Simulation summary

| formula | space group | theory | remark | result |
|---|---|---|---|---|
| Li12Al2Si3 | R-3m | GGA-PBE | - | total magnetic moment per formula unit 0.00 μB |
| Ba1 H4 N2 | I4mm, No. 107 | r²SCAN | - | net moment per formula unit 0.00 μB |
| Tc4Al11 | C2/m | r²SCAN | - | total magnetic moment 0.00 μB/formula unit |
| CaCuGe2 | Cmcm | r²SCAN | - | net magnetic moment 0.00 μB per formula unit |
| F3 Sb1 | Pm-3m, No. 221 | r2SCAN+rVV10 | - | net magnetic moment 0.00 μB/formula unit |
| Pr(SH)2Br | P21/m | r²SCAN | 4f moments left out | total magnetic moment 0.00 μB per formula unit |
| Br6 Ge1 Mn2 | P-31c, No. 163 | HLE16 | another spin order may be lower | total magnetic moment per formula unit 10.00 μB |
| MnFe2Si | Fm-3m | DFT-LDA | other calculations of this phase find no net moment | magnetic moment 2.99 μB per formula unit |